Computed values

- K1 S2 Se2 Si1 Y1 in P2_1, monoclinic: HSE06 hybrid DFT unit cell volume 375.4 Å³, number of atoms in the cell 14, volume per atom 26.81 Å³